Simulation summary

BaMn2O5Y (space group P4/mmm, No. 123) / PET-OMat-S (machine-learned potential) (remark: not the ground state) / volume of the conventional unit cell: 123.6 Å³ / number of formula units Z: 1
Hf2PdSi2 (space group Immm, No. 71) / DFT (PBEsol) / cell volume V (Z = 2): 162.3 Å³
Mo3Ta5 (space group P4/mmm, No. 123) / DFT (PBEsol) / unit cell volume (8 atoms): 132.9 Å³
NaAgGa2S4 (space group I-42m) / DFT (PBEsol) / cell volume V (16 atoms): 352.0 Å³
C15 Laves phase CeIr2 / HSEsol / volume of the unit cell: 434.2 Å³ / number of atoms in the cell: 24
AgGa3P2Se2 (space group P-4m2, No. 115) / DFT-LDA / conventional cell volume: 172.4 Å³ / number of formula units Z: 1
FrRbS (space group R-3m, No. 166) / rev-vdW-DF2 / volume of the unit cell (hexagonal axes): 767.3 Å³ / number of atoms in the cell: 18
MgCd3S4 (space group R-3m) / SevenNet-l3i5 (machine-learned potential) / unit cell volume (hexagonal axes): 484.2 Å³ / number of atoms in the cell: 24
cubic perovskite YAlO3 (space group Pm-3m) / DFT-LDA / unit cell volume (5 atoms): 48.48 Å³ / volume per atom: 9.696 Å³
N2WZn (space group P6_3/mmc, No. 194) / r2SCAN meta-GGA / unit cell volume (8 atoms): 78.64 Å³
Cs2NbO6V (space group P2_1, No. 4) / r2SCAN meta-GGA / unit cell volume: 388.0 Å³ / number of atoms in the cell: 20
BaCClNS (space group P2_1/m, No. 11) / MACE-MPA-0 (machine-learned potential) / conventional cell volume (10 atoms): 249.0 Å³ / volume per atom: 24.90 Å³
ordered Sn0.125Si0.875 (space group P-43m, No. 215) / DFT (PBEsol) / volume of the unit cell (8 atoms): 172.8 Å³
Au4Ga3Sb (space group I4/mmm, No. 139) / DFT (PBEsol) / cell volume V (Z = 2): 316.9 Å³ / volume per atom: 19.81 Å³
ordered BeCdS1.5Te0.5 (space group R3m, No. 160) / DFT (PBEsol) / unit cell volume (hexagonal axes, 24 atoms): 511.5 Å³ / volume per atom: 21.31 Å³
B2Ir3Pa (space group P6/mmm, No. 191) / DFT-LDA / volume of the unit cell (6 atoms): 78.48 Å³
FeGe2RuSr (space group F222, No. 22) / HSE06 hybrid DFT / unit-cell volume (Z = 4): 374.3 Å³
Ag2GaPdSc4 (space group R-3m, No. 166) / DFT (PBEsol) / unit cell volume (hexagonal axes, Z = 3): 446.3 Å³
BrF4I3Pb4 (space group I4mm, No. 107) / r2SCAN+rVV10+SOC / unit-cell volume: 609.1 Å³ / number of formula units Z: 2
L10 IrNb / DFT-LDA / cell volume V (Z = 1): 30.66 Å³ / volume per atom: 15.33 Å³
CuMg2Ni (space group Fm-3m, No. 225) / optPBE-vdW / unit-cell volume: 239.0 Å³ / number of formula units Z: 4
Au2CuPt3 (space group C2/m, No. 12) / DFT (PBE) / volume of the unit cell: 189.2 Å³ / number of formula units Z: 2
Sc2Zn (space group I4/mmm, No. 139) / AM05 / cell volume: 121.3 Å³ / number of formula units Z: 2 / volume per atom: 20.22 Å³
Al2As2GaP (space group I-4m2, No. 119) / r2SCAN meta-GGA / unit cell volume (Z = 2): 264.0 Å³ / volume per atom: 22.00 Å³